Calculated properties

[r2SCAN meta-GGA] Cu3Zn (space group Imm2): resistivity times mean free path along worst axis = 8.75 ×10⁻¹⁶ Ω m²
[r2SCAN meta-GGA] orthorhombic Ba3Ag11 (space group Immm): resistivity times mean free path along worst axis = 27.2 ×10⁻¹⁶ Ω m²
[r2SCAN meta-GGA] Nb14WPt (space group Cmmm): resistivity times mean free path along worst axis = 10.6 ×10⁻¹⁶ Ω m²
[r2SCAN meta-GGA] ScHfPd4Si2 (space group Amm2): resistivity times mean free path along worst axis = 50.9 ×10⁻¹⁶ Ω m²